Simulation summary

Q: What does r2SCAN meta-GGA give for S2 Si1 Zn2 (R3m, no. 160)?
A: The unit cell volume (hexagonal axes, Z = 6) is 592.5 Å³.

Q: What does r2SCAN meta-GGA give for Ir5 Si4 (P21/m, no. 11)?
A: The unit cell volume is 252.4 Å³ and the number of atoms in the cell is 18.

Q: What does r2SCAN meta-GGA give for Cu1 Ni2 Ru3 (P4mm, no. 99)?
A: The unit cell volume is 74.18 Å³ and the number of formula units Z is 1.

Q: What does HSE06 hybrid DFT give for BiGaO4 (Cmmm)?
A: The unit cell volume (Z = 2) is 139.6 Å³ and the volume per atom is 11.63 Å³.

Task: estimate the r²SCAN+rVV10 result for Mn1 Ta2 Te6 (C2/m, no. 12).
Answer: unit cell volume 483.8 Å³ and number of atoms in the cell 18

Q: What does vdW-DF2 give for barium hexafluorosilicate (R-3m, no. 166)?
A: The unit cell volume (hexagonal axes, Z = 3) is 331.2 Å³.

Q: What does r2SCAN meta-GGA give for Cs3 F1 Te1 (Pm-3m, no. 221)?
A: The unit cell volume (Z = 1) is 200.1 Å³.

Q: What does PET-OMat-S (machine-learned potential) give for Al4 Pr1 Y1 (F-43m, no. 216)?
A: The unit cell volume (Z = 4) is 509.5 Å³.

Q: What does HSE06 hybrid DFT give for Ir1 O5 Sc2 (Cc, no. 9)?
A: The unit cell volume (96 atoms) is 1099 Å³.

Q: What does SevenNet-0 (machine-learned potential) give for Hf2Zr3AlN6 (C2)?
A: The unit cell volume (24 atoms) is 279.9 Å³.

Task: estimate the r2SCAN meta-GGA result for LiCa9 (R-3m).
Answer: unit cell volume (hexagonal axes) 1245 Å³, number of formula units Z 3 and volume per atom 41.50 Å³

Task: estimate the DFT-LDA result for Si7 Sn1 (P3m1, no. 156).
Answer: unit cell volume 169.4 Å³ and number of atoms in the cell 8